First-principles data

| Crystal | Space group | Theory | Result |
|---|---|---|---|
| chalcopyrite lithium indium telluride | - | r2SCAN+rVV10 | frequency of the lowest-lying optical mode 43 cm^-1; maximum zone-center phonon frequency with LO-TO splitting 334 cm^-1 |
| monoclinic ZrS₃ (zirconium trisulfide) | P2₁/m | r2SCAN+rVV10 | frequency of the lowest-lying optical mode 83 cm^-1; maximum zone-center phonon frequency with LO-TO splitting 537 cm^-1 |
| monoclinic BiScTe₃ | C2/m | r2SCAN+rVV10 | frequency of the lowest-lying optical mode 42 cm^-1; maximum zone-center phonon frequency with LO-TO splitting 225 cm^-1 |
| Ca3AsCl3 | Pm-3m | r2SCAN+rVV10 | frequency of the lowest-lying optical mode 74 cm^-1; wavenumber span over which the real part of the dielectric function ε1 is negative, within 30 to 330 cm⁻¹ 93 cm^-1 |
| orthorhombic K₂Ta₂NiAs₄ | C222 | r2SCAN+rVV10 | frequency of the lowest-lying optical mode 60 cm^-1; maximum zone-center phonon frequency with LO-TO splitting 277 cm^-1 |
| orthorhombic Ca₂YAgSe₄ | Cmmm | r2SCAN+rVV10 | frequency of the lowest-lying optical mode 30 cm^-1; maximum zone-center phonon frequency with LO-TO splitting 256 cm^-1; Ag vibrational wavenumber (in phase with its own images) 40 cm^-1 |
| NiSi5P4 | I-4 | r2SCAN+rVV10 | frequency of the lowest-lying optical mode 166 cm^-1; maximum zone-center phonon frequency with LO-TO splitting 521 cm^-1 |
| RaPbBr4 | P4/mmm | r2SCAN+rVV10 | frequency of the lowest-lying optical mode -6 cm^-1; highest phonon frequency 137 cm^-1 |
| monoclinic NaY₂AgSe₄ | P2/m | r2SCAN+rVV10 | frequency of the lowest-lying optical mode 32 cm^-1; maximum zone-center phonon frequency with LO-TO splitting 237 cm^-1; Ag vibrational wavenumber (in phase with its own images) 44 cm^-1 |
| Ba2ZrTe4 | Pbam | r2SCAN+rVV10 | frequency of the lowest-lying optical mode -32 cm^-1; maximum zone-center phonon frequency with LO-TO splitting 211 cm^-1 |
| orthorhombic WOBr₃ (tungsten oxytribromide) | Immm | r2SCAN+rVV10 | frequency of the lowest-lying optical mode 15 cm^-1 |
| NaBePdBr5 | Pm | r2SCAN+rVV10 | frequency of the lowest-lying optical mode 27 cm^-1; maximum zone-center phonon frequency with LO-TO splitting 580 cm^-1; summed width of the hyperbolic frequency windows 126 cm^-1; wavenumber of the lowest infrared-active vibration 146 cm^-1 |
| La2O2(C4O4) | C2/m | r2SCAN+rVV10 | frequency of the lowest-lying optical mode 64 cm^-1; maximum zone-center phonon frequency with LO-TO splitting 1832 cm^-1; summed width of the hyperbolic frequency windows 503 cm^-1; wavenumber of the lowest infrared-active vibration 94 cm^-1 |
| monoclinic TaO₂(ClO₂) | Cc | r2SCAN+rVV10 | frequency of the lowest-lying optical mode 32 cm^-1; maximum zone-center phonon frequency with LO-TO splitting 951 cm^-1; summed width of the hyperbolic frequency windows 644 cm^-1; wavenumber of the lowest infrared-active vibration 46 cm^-1 |
| orthorhombic K₂TiO₃ (potassium metatitanate) | Cmcm | r2SCAN+rVV10 | frequency of the lowest-lying optical mode 58 cm^-1; maximum zone-center phonon frequency with LO-TO splitting 864 cm^-1; summed width of the hyperbolic frequency windows 505 cm^-1 |
| orthorhombic KCaBr₃ (potassium calcium bromide) | Cmcm | r2SCAN+rVV10 | frequency of the lowest-lying optical mode 43 cm^-1; maximum zone-center phonon frequency with LO-TO splitting 254 cm^-1; summed width of the hyperbolic frequency windows 117 cm^-1; wavenumber of the lowest infrared-active vibration 43 cm^-1 |
| CsHfOF3 | Pmmm | r2SCAN+rVV10 | frequency of the lowest-lying optical mode -68 cm^-1; maximum zone-center phonon frequency with LO-TO splitting 784 cm^-1 |